DFT results

* orthorhombic Al5 Mn1 Rh6 in #65: r2SCAN magnetisation 0.34 T, spin polarisation at Fermi level 14 %
* tetragonal Au2 Mn1 Pd1 in #119: r2SCAN magnetisation 0.82 T, spin polarisation at Fermi level -7 %
* monoclinic Fe2 Ga3 La3 in #12: r2SCAN magnetisation 0.22 T, spin polarisation at Fermi level -9 %
* cubic Ga4 Mn3 Ni9 in #221: r2SCAN magnetisation 0.94 T, spin polarisation at Fermi level -39 %
* monoclinic Ag2 Se6 Ti1 V2 in #12: r2SCAN magnetisation 0.20 T, spin polarisation at Fermi level 93 %
* tetragonal Al2 Co1 Fe1 Hf2 Pt2 in #115: r2SCAN magnetisation 0.16 T, spin polarisation at Fermi level 36 %
* monoclinic B2 Ni1 O16 S4 in #15: r²SCAN+U magnetisation 0.087 T
* monoclinic Ag1 K2 Se6 U2 in #12: r²SCAN+rVV10 magnetisation 0.10 T
* orthorhombic Co5 Mo1 Zr6 in #65: r2SCAN magnetisation 0.22 T, spin polarisation at Fermi level 51 %
* Ti6InSn in Pm-3: r2SCAN magnetisation 0.55 T, spin polarisation at Fermi level 18 %
* tetragonal Cu1 Fe4 Pt5 in #123: r2SCAN magnetisation 1.22 T, spin polarisation at Fermi level -51 %
* rhombohedral Fe1 Mn1 W1 in #166: r2SCAN magnetisation 0.17 T, spin polarisation at Fermi level -11 %